With r2SCAN+rVV10, we obtain for C₁₉H₁₃ClN₂O₂ [P-1] a distance to the convex hull of 276 meV atom⁻¹, an E_coh of 5.30 eV per atom and a D_calc of 1.47 g/cm³.
Calculations on NiP2TeO8 [P21/m] with r2SCAN+U shifted to the HSE06 gap yield a direct absorption edge (α = 1 μm⁻¹) of 5.03 eV, a calculated onset energy in excess of the band gap E_g of 0.05 eV, a direct absorption edge (α = 10 μm⁻¹) of 5.58 eV, a direct-transition absorption coefficient α(589 nm) of 0.00 per μm and an ideal solar cell efficiency for a 0.5 μm thick absorber with direct absorption only of 0.0 %.
With vdW-DF2, we obtain for HfIr₃Ge₄ [Pm] a density of states N(E) averaged over approximately E_F ± 0.4 eV of 0.460 states/eV per atom.
With hybrid DFT (HSE06), we obtain for KUI₆ [C2/m] a calculated E_g of 1.71 eV.
With HISS, we obtain for ScZrN [P3m1] a density of states N(E) averaged over approximately E_F ± 0.4 eV of 0.477 states/eV per atom.
Calculations on W₃Mo [P4/nmm] with DFT-LDA (remark: doubtful) yield a density of states N(E) averaged over approximately E_F ± 0.2 eV of 0.476 states/eV per atom.
With DFT (r2SCAN), we obtain for Mg₆PdPt₅ [Cmmm] a lightness (L*) of 83, a colour parameter a* of 2, a b* (CIELAB color) of 2 and a C* (CIELAB color) of 3.
Calculations on C₃H₁₀Cl₂N₂Pt [Pbcm] with r2SCAN+rVV10 yield a number of electrons in occupied 2p states per C atom of 2.9, an occupied C 2p band centre relative to the VBM of -6.20 eV, a number of electrons in occupied 3p states per Cl atom of 5.5 and an occupied Cl 3p band centre relative to the VBM of -3.42 eV.